[PBEsol] LuMn2Sb2 in P-3m1 (remark: doubtful): unit cell volume (Z = 1) = 110.4 Å³
[PET-OMAD-S (machine-learned potential)] ZrTaC2 in R-3m: unit cell volume (hexagonal axes) = 140.6 Å³, number of atoms in the cell = 12, volume per atom = 11.71 Å³
[PBE] SmCrB4 in Pbam: cell volume = 243.8 Å³, number of formula units Z = 4, volume per atom = 10.16 Å³
[r2SCANh] Sr16Ti6IrTaO32 in P-1: unit cell volume (56 atoms) = 765.0 Å³, volume per atom = 13.66 Å³
[r2SCAN+rVV10] RbLaSe4 in P4/nbm: volume of the conventional unit cell (Z = 2) = 358.7 Å³, volume per atom = 29.89 Å³
[PBEsol] CaPtH2 in R-3m: conventional cell volume (hexagonal axes, 12 atoms) = 165.3 Å³
[r2SCAN+rVV10] Rb2CuBr7 in I4/mmm: cell volume V = 654.6 Å³, number of formula units Z = 2, volume per atom = 32.73 Å³
[rev-vdW-DF2] GeBiSbTe4 in R3m: cell volume V (hexagonal axes) = 667.3 Å³, number of formula units Z = 3
[r2SCAN] YPdSi3 in I4mm: cell volume V (10 atoms) = 172.4 Å³
[HSE06] MgZnSn2As4 in I-4: volume of the conventional unit cell (16 atoms) = 425.4 Å³
[r2SCAN] Y4As3N in Pm-3m: conventional cell volume = 179.6 Å³, number of formula units Z = 1
[r2SCAN] Mo3Rh2Cu3 in R32: unit-cell volume (hexagonal axes, 24 atoms) = 332.8 Å³
[MACE-MPA-0 (machine-learned potential)] α-cristobalite GeO2: volume of the unit cell = 193.2 Å³, number of formula units Z = 4, volume per atom = 16.10 Å³
[r2SCAN+D3(BJ)] In2Ga6Se7S in Cm: unit-cell volume (32 atoms) = 818.2 Å³
[r2SCAN] TiO(SO4) in C2/c: cell volume V (56 atoms) = 673.1 Å³
[r2SCAN] Nb4Pb2C3 in R-3m: unit cell volume (hexagonal axes, 27 atoms) = 446.6 Å³